crystal; symmetry; case; method; remark; result
PuCaCl6; R-3; -; r2SCAN+rVV10; -; magnetization 0.21 T
VHfI6; P-31m; -; r2SCAN+U+rVV10 shifted to the HSE06 gap; -; "static index of refraction (electronic only) 2.29; electronic contribution to the dielectric constant 5.22; real refractive index (589 nm) 2.50; birefringence Δn at long wavelengths 0.200; refractive-index anisotropy at 589 nm 0.410; photon energy hν at the 1 per micron onset of direct absorption 2.55 eV"
niobium gallium carbide MAX phase; P63/mmc; -; r²SCAN; -; "unscreened Drude plasma frequency ħω_p 4.57 eV; minimum Drude plasma frequency over polarization directions 2.99 eV; energy of the lowest-lying plasmon 19.94 eV; αs (opaque sample) 47 %; visible light transmittance of a 10 nm film 23 %; width of the hyperbolic region 0.00 eV"
NaYGeCl6; P-31c; -; HSE06; -; "theoretical minimum direct energy gap 5.27 eV; theoretical band gap with SOC 5.17 eV"
MgS; P42/mnm; on the lattice of MgSe; HSE06; -; theoretical electronic band gap 3.8 eV
LaRuZnGa2; P4/mmm; -; r²SCAN; metallic, and in good metals electrons carry most of the heat; "ratio of bulk to shear moduli (K/G) 2.39; longitudinal elastic wave velocity (vl) 4.67 km s⁻¹; S-wave velocity VS 2.42 km s⁻¹; vm 2.71 km s⁻¹; Debye temp. 292 K; minimum lattice thermal conductivity 0.69 W/(m K)"
AlYLa2C; P4/mmm; -; r²SCAN; -; "number of electrons in occupied 2p states per C atom 3.2; mean energy of the filled carbon 2p states measured from the Fermi level -1.75 eV"
gallium oxide (Ga2O3); -; cobalt hopping between interstitial positions, β-phase, q = +1, unpaired electrons: 2; RPA+ on HSE06's orbitals; this method missed its lab check; activation energy for migration along [0 1 0] 0.07 eV